First-principles data

When Ag2CdI2Br2 (Pmn21) is calculated with r²SCAN+rVV10, the calculated Eg is 2.0 eV.